Calculated properties

[r2SCAN+rVV10] LaSbTe3 (P2/c): magnetic moment = 0.00 μB per formula unit
[r²SCAN] Ti₃SbN (Pm-3m, no. 221): total magnetic moment = 2.95 μB per formula unit
[PBEsol] FeCoLiO₃ (C2, no. 5) (remark: doubtful: it relaxed to a cell whose proportions differ from the given one's by over 8%; another spin order may be lower): net magnetic moment = 1.07 μB/formula unit
[r²SCAN] GdYIr3Ga (R3m): total magnetic moment = 7.13 μB per formula unit
[r²SCAN] Ga₂Co₂Se₂S₃ (P-3m1, no. 164): total spin moment = 0.00 μB per formula unit
[PBEsol] Cu₃FeZr₄ (P4/mmm, no. 123): net moment per formula unit = 0.42 μB
[r²SCAN] NiBa₂Si₃ (P-62m, no. 189): total magnetic moment per formula unit = 0.00 μB
[PBEsol] RuCo₂O₄ (Imma, no. 74) (remark: other calculations of this phase find no net moment): total magnetic moment = 2.70 μB per formula unit
[r2SCAN+rVV10] LiMg2AlTe4 (I-4): net magnetic moment = 0.00 μB per formula unit
[HSE06] SrCaMg4N4 (C2/m): magnetic moment = 0.00 μB per formula unit
[optB86b-vdW] SnTlSeCl (Pmmn, no. 59): magnetic moment = 0.00 μB/formula unit
[r²SCAN] InMg₂Sc₃ (P4/mmm, no. 123): net magnetic moment = 0.00 μB per formula unit
[PBE+U] NaCoGe2O6 (C222): total magnetic moment = 0.00 μB/formula unit
[PBE] Pd₂FeMn (Pmmm, no. 47): magnetic moment = 0.00 μB per formula unit
[r2SCAN+rVV10] antimony chloride oxide (P2₁/c, no. 14): magnetic moment = 0.00 μB per formula unit
[r2SCAN+rVV10] Mo₃InSe₃ (P6₃/m, no. 176): magnetic moment = 0.00 μB/formula unit
[r2SCANh] Ti₇ZrPb₂₄O₄₀ (P1, no. 1): M_tot per f.u. = 0.00 Bohr magnetons
[HSE06] CuYOTe (P4/nmm, no. 129): magnetic moment = 0.00 μB per formula unit
[PBE] Ga₂Ce (Imma, no. 74): M_tot per f.u. = 0.98 Bohr magnetons
[rSCAN] MnCs₃O₄ (I-42m, no. 121): net magnetic moment = 2.0 μB/formula unit
[r²SCAN] silver(I) tricyanomethanide (Ima2, no. 46): net moment per formula unit = 0.00 μB
[r²SCAN] Re₂W₃Ba₃Cs₂O₂₀ (I4₁/a, no. 88): magnetic moment = 0.00 μB per formula unit
[HSE06] Zr3Ir6Fe2Co (C2/m) (remark: doubtful: the cell isn't fully relaxed; another spin order may be lower): total magnetic moment per formula unit = 10.32 μB
[r²SCAN] Cu2SiTe2S (Imm2): M_tot per f.u. = 0.00 Bohr magnetons